Within PBEsol+DMFT, CuNi (Pmma) (on the lattice of CuPt) is found to have a γ of 20.96 mJ/(mol K²).

ZnRh2Ba2 (#15) was studied in PBEsol+DMFT, where its γ equals 4.890 mJ/(mol K²).

Within PBEsol+DMFT, V4SiC2P (#187) is found to have a γ of 14.408 mJ/(mol K²).

Within PBEsol+DMFT, Fe2Mn (C2/m) (+3% uniaxial strain along [010]) is found to have a γ of 27.048 mJ/(mol K²).

Fe3MnGe4 (#146) was studied in PBEsol+DMFT, where its γ equals 61.456 mJ/(mol K²).

Within PBEsol+DMFT, NiCaN (#123) (uniaxially strained by +1.6% along [001]) is found to have a γ of 6.078 mJ/(mol K²).

Within PBEsol+DMFT, the (110) surface of ScHfCoZn (P4mm) (6.7 Å film) is found to have a γ of 8.580 mJ/(mol K²).

When AlCr2C (MAX phase, P63/mmc) is measured, the Sommerfeld coefficient is 16.2 mJ/(mol K²) (low-temperature heat capacity). AlCr2C (#12) was studied in PBEsol+DMFT, where its γ equals 21.992 mJ/(mol K²).

Within PBEsol+DMFT, Co7Sn3 (C2/m) is found to have a γ of 124.7 mJ/(mol K²).

Within PBEsol+DMFT, Al4PtCo3 (#229) is found to have a γ of 36.952 mJ/(mol K²).

Within PBEsol+DMFT, MoCa2O4 (#64) (P = 8 GPa) is found to have a γ of 10.794 mJ/(mol K²).

Within PBEsol+DMFT, Al3IrTi (#156) is found to have a γ of 7.685 mJ/(mol K²).

Within PBEsol+DMFT, W3MoCu2Al10 (P4/mmm) is found to have a γ of 4.50 mJ/(mol K²).

Ni3Pt4W2 (#12) was studied in PBEsol+DMFT, where its γ equals 11.277 mJ/(mol K²).

The (001) surface of In2NiDy (#63) (t_film = 7.4 Å) was studied in PBEsol+DMFT, where its γ equals 6.948 mJ/(mol K²).

A (001) surface slab of Cu2NiTi (~10 Å slab cut parallel to the {001} planes of the tetragonal parent structure) was studied in PBEsol+DMFT, where its γ equals 7.144 mJ/(mol K²).

Within PBEsol+DMFT, V2TaSi6 (#21) is found to have a γ of 14.598 mJ/(mol K²).

Mn3B4 (#71) was studied in PBEsol+DMFT, where its γ equals 63.602 mJ/(mol K²).

Ag6Co2Ti3Zr5 (#107) was studied in PBEsol+DMFT, where its γ equals 57.76 mJ/(mol K²).

Within PBEsol+DMFT, NiGe3S4 (#47) is found to have a γ of 18.576 mJ/(mol K²).

Within PBEsol+DMFT, LiCoN (Pmn21) (+1.5% biaxial strain in the (010) plane) is found to have a γ of 6.168 mJ/(mol K²).

Within PBEsol+DMFT, Pd2CaAs3P (#44) is found to have a γ of 2.051 mJ/(mol K²).

Within PBEsol+DMFT, Ga2Ni3Se2 (#166) is found to have a γ of 11.872 mJ/(mol K²).

Within PBEsol+DMFT, Ta2TiSe4 (#12) is found to have a γ of 37.135 mJ/(mol K²).

Within PBEsol+DMFT, MoCrAs2 (#26) (P = 12 GPa) is found to have a γ of 11.232 mJ/(mol K²).

Ru2Te3 (R-3) was studied in PBEsol+DMFT, where its γ equals 9.350 mJ/(mol K²).

Ba4CuAgSb2O8 (I4/mmm) was studied in PBEsol+DMFT, where its γ equals 8.50 mJ/(mol K²).

PdPtSi2 (#225) was studied in PBEsol+DMFT, where its γ equals 3.056 mJ/(mol K²).

Within PBEsol+DMFT, Cu2PtCo2 (#166) (same cell size and shape as Co2NiCu2) is found to have a γ of 38.030 mJ/(mol K²).

Within PBEsol+DMFT, VSb2 (I4/mcm) is found to have a γ of 10.830 mJ/(mol K²).

Within PBEsol+DMFT, Co6NiGe (#187) ((0001) biaxial strain, ε∥ = +1.5%, ε⊥ = 0) is found to have a γ of 102.56 mJ/(mol K²).

MoNbTi2C3 (#8) was studied in PBEsol+DMFT, where its γ equals 7.518 mJ/(mol K²).